compound & theory & interfacial work of separation [J m-2] & shortest nearest-neighbor distance across the interface [Å] & potential step due to the interface dipole [eV] \\
\hline
rhombohedral RbYS₂(101̄4) on top of orthorhombic FeSi₂(201) & r2SCAN+rVV10 & 1.10 & 2.18 & -1.58 \\